DFT results

Within DFT-HSE06, In on Si's site in alpha-Si3N4 (P31c) (site 6c at 0.08 0.51 0) (remark: further charges may be stable) is found to have a charge-state transition level (+/-) referenced to the VBM of 0.69 eV and a charge-state transition level (+/-) under the CBM of 5.45 eV.
Within DFT-HSE06, a S-on-Si antisite in S3SiTl2 (#2) is found to have an acceptor ionization energy (0/-) of 1.35 eV, a charge-state transition level (0/-) under the CBM of 1.29 eV, a charge-state transition level (-/2-) referenced to the VBM of 1.37 eV, a charge-state transition level (-/2-) under the CBM of 1.27 eV, a charge-state transition level (2-/4-) referenced to the VBM of 2.00 eV and a charge-state transition level (2-/4-) under the CBM of 0.64 eV.
Within DFT-HSE06, S incorporated on the P sublattice in BaP10Si7 (#1) (1a position with (x, y, z) = (0.54, 0.17, 0.91)) is found to have a charge-state transition level (+/0) referenced to the VBM of 1.35 eV and a donor ionization energy (+/0) of 0.03 eV.
Fe on Mg's site in Y2MgSe4 (Fd-3m) was studied in r2SCAN+rVV10 with HSE06 band edges, where its charge-state transition level (+/0) referenced to the VBM equals 0.93 eV and its donor ionization energy (+/0) equals 1.24 eV.
Within DFT-HSE06, Mg on Hf's site next to Y on Hf's site in monoclinic HfO2 (P21/c) (remark: the host may rearrange around Mg_Hf–Y_Hf(+1)) is found to have a charge-state transition level (+/0) referenced to the VBM of 0.66 eV and a donor ionization energy (+/0) of 5.02 eV.
A Zn-on-Sn antisite in wurtzite-stannite copper zinc tin sulphide was studied in r2SCAN with HSE06 band edges, where its acceptor ionization energy (0/-) equals 0.09 eV, its charge-state transition level (0/-) under the CBM equals 1.13 eV, its charge-state transition level (-/2-) referenced to the VBM equals 0.40 eV and its charge-state transition level (-/2-) under the CBM equals 0.82 eV.
Within r2SCAN with HSE06 band edges, La incorporated on the Sr sublattice in B6O18Sr7Zr (#148) (3a position with (x, y, z) = (0, 0, 0)) (remark: further charges may be stable) is found to have a charge-state transition level (+/0) referenced to the VBM of 4.33 eV and a donor ionization energy (+/0) of 1.53 eV.
A vacant F site in rhombohedral lanthanum oxide fluoride (#166) was studied in DFT-HSE06, where its charge-state transition level (+/0) referenced to the VBM equals 4.44 eV, its donor ionization energy (+/0) equals 1.42 eV, its acceptor ionization energy (0/-) equals 5.36 eV and its charge-state transition level (0/-) under the CBM equals 0.49 eV.
Within r2SCAN with HSE06 band edges, P incorporated on the Si sublattice in AgCuHgS4Si (#82) is found to have a charge-state transition level (+/0) referenced to the VBM of 1.45 eV and a donor ionization energy (+/0) of 0.01 eV.
A N-on-B antisite in B5IMg8N10 (#74) (Wyckoff position 8h (0, 0.04, 0.65)) was studied in r2SCAN with HSE06 band edges (remark: further charges may be stable), where its charge-state transition level (2+/+) referenced to the VBM equals 1.69 eV, its charge-state transition level (2+/+) under the CBM equals 2.24 eV, its charge-state transition level (+/0) referenced to the VBM equals 2.02 eV and its donor ionization energy (+/0) equals 1.92 eV.
Within r2SCAN with HSE06 band edges, H in an interstitial position in epsilon-diindium trisulfide is found to have a charge-state transition level (+/0) referenced to the VBM of 1.39 eV and a donor ionization energy (+/0) of 0.00 eV.
Within r2SCAN with HSE06 band edges, Al incorporated on the Hf sublattice in HfZrO4 (hafnium zirconate) (#2) is found to have an acceptor ionization energy (0/-) of 1.09 eV and a charge-state transition level (0/-) under the CBM of 4.29 eV.